First-principles data

tetragonal Cu<sub>2</sub>La<sub>5</sub>Ge (I4/mcm, No. 140) by r2SCAN meta-GGA -> elastic stiffness constant C<sub>11</sub> 69.0 GPa, elastic stiffness constant C<sub>12</sub> 39.8 GPa, elastic stiffness constant C<sub>13</sub> 32.0 GPa, elastic stiffness constant C<sub>33</sub> 60.1 GPa, elastic stiffness constant C<sub>44</sub> 16.4 GPa, elastic stiffness constant C<sub>66</sub> 16.4 GPa
triclinic Rb<sub>2</sub>H<sub>7</sub>P<sub>3</sub>O<sub>9</sub> (P-1, No. 2) by r2SCAN meta-GGA -> elastic stiffness constant C<sub>11</sub> 36.2 GPa, elastic stiffness constant C<sub>12</sub> 10.9 GPa, elastic stiffness constant C<sub>13</sub> 12.0 GPa, elastic stiffness constant C<sub>22</sub> 20.9 GPa, elastic stiffness constant C<sub>23</sub> 14.2 GPa, elastic stiffness constant C<sub>33</sub> 28.7 GPa
Ni2Pd13 (P-1) by r2SCAN meta-GGA -> elastic stiffness constant C<sub>44</sub> 48.2 GPa, elastic stiffness constant C<sub>55</sub> 66.4 GPa, elastic stiffness constant C<sub>66</sub> 56.0 GPa, elastic stiffness constant C<sub>14</sub> -1.2 GPa, elastic stiffness constant C<sub>15</sub> 10.6 GPa, elastic stiffness constant C<sub>16</sub> -20.6 GPa
GaSiTe3 (C2/m) by r2SCAN+rVV10 (remark: elastically unstable) -> elastic stiffness constant C<sub>46</sub> -4.7 GPa